formula & functional & remark & result \\
\hline
I41/a CaWO4(112) on P21/c LaVO4(001) & r2SCAN+rVV10 & - & work of separation 0.906 J/m²; shortest distance across 2.26 Å; interface dipole 0.370 eV \\
tetragonal Ba₂PbO₄(112) covered by orthorhombic SrCO₃(001) & r2SCAN+rVV10 & - & work of separation 0.869 J/m²; shortest distance across 2.37 Å; interface dipole -1.33 eV \\
Ag(001) on TeO2(101) (paratellurite structure) & r2SCAN+rVV10 & this method failed a lab check: a work of adhesion's change between two substrates & work of separation 0.610 J/m²; work of adhesion (at most twice the metal's surface energy) 0.607 J/m²; contact angle 122 degrees \\
hexagonal BN(0001) covered by cubic ZrRu(110) & r2SCAN+rVV10 & this method failed a lab check: work of separation & work of separation 0.500 J/m² \\
hexagonal AlB₂(101̄2) covered by body-centered cubic Ta(110) & r2SCAN+rVV10 & - & work of separation 4.65 J/m²; shortest distance across 2.22 Å; contact potential 0.01 eV \\
orthorhombic MgB₄(101) covered by cubic CdSe(110) & r2SCAN+rVV10 & - & work of separation 1.50 J/m²; shortest distance across 2.07 Å; interface dipole 1.35 eV \\
M'-type GdTaO₄(010) covered by TiO₂(100) (P4₂/mnm) & r2SCAN+rVV10 & - & work of separation 1.39 J/m²; shortest distance across 1.97 Å; interface dipole 0.27 eV \\
cubic CaS(100) covered by cubic antiperovskite K₃OI(100) & r2SCAN+rVV10 & - & work of separation 0.673 J/m²; shortest distance across 2.20 Å; interface dipole -1.75 eV \\